First-principles data

With rev-vdW-DF2, we obtain for TlCu₂S₂ (I4/mmm) a volume of the conventional unit cell (Z = 2) of 190.1 Å³.